Simulation summary

Task: estimate the r2SCAN result for orthorhombic Br2 Cl1 Ti1 in Cmcm (bands: r2scan).
Answer: frontier d-electron bandwidth W 1.03 eV, largest hopping integral in the frontier d bands 0.192 eV, dimensionality of the strong-hopping network 2 and on-site energy spread within the frontier d manifold 0.11 eV

Q: What does r2SCAN give for cubic K1 O3 Ru1 in Fd-3m (bands: r2scan)?
A: The frontier d-electron bandwidth W is 2.40 eV, the largest hopping integral in the frontier d bands is 0.311 eV and the on-site energy spread within the frontier d manifold is 0.25 eV.